Computed values

## (NO2)SbF6 (Cmmm)
r2SCAN+rVV10 results
number of electrons in occupied 5s states per Sb atom: 0.6
VBM-referenced center of mass of the occupied Sb 5s partial DOS: -6.49 eV
number of electrons in occupied 5p states per Sb atom: 0.8
VBM-referenced center of mass of the occupied Sb 5p partial DOS: -3.40 eV
number of electrons in occupied 2p states per N atom: 2.2
VBM-referenced center of mass of the occupied N 2p partial DOS: -9.32 eV